{"formula": "La₃Hg₂Sn₄", "sg": "C2/m", "xc": "r²SCAN", "volume per atom [Å3/atom]": 30}